Computed values

Task: estimate the r2SCAN result for Zr2TiPd9 (P4/mmm).
Answer: Zr 4d projected DOS at the Fermi level (states/eV per Zr atom) 0.15, Ti 3d projected DOS at the Fermi level (states/eV per Ti atom) 1.30 and Pd 4d projected DOS at the Fermi level (states/eV per Pd atom) 0.043

Q: What does r2SCAN give for Sr2Rh3AgSb4 (P-4m2)?
A: The Sr 4d projected DOS at the Fermi level (states/eV per Sr atom) is 0.36, the Rh 4d projected DOS at the Fermi level (states/eV per Rh atom) is 0.65, the Ag 4d projected DOS at the Fermi level (states/eV per Ag atom) is 0.092, the Sb 5s projected DOS at the Fermi level (states/eV per Sb atom) is 0.047 and the Sb 5p projected DOS at the Fermi level (states/eV per Sb atom) is 0.42.

Task: estimate the r2SCAN result for GaZnMo₄C₂ (P-6m2).
Answer: absorption cross section per unit volume of a small sphere in water from 400 to 700 nm 12 μm²/μm³ and absorption cross section per unit volume of a small sphere in water from 700 to 1350 nm 4.5 μm²/μm³

Task: estimate the r2SCAN+U result for ZnFeGeO4 (P4122).
Answer: Pugh's ductility index (B/G) 2.44, longitudinal sound velocity v_L 6.95 km/s, transverse acoustic velocity 3.58 km/s, mean sound velocity v_m 4.00 km/s, Debye temperature θ_D 543 K and minimal lattice thermal conductivity (k_min) 1.6 W/(m·K)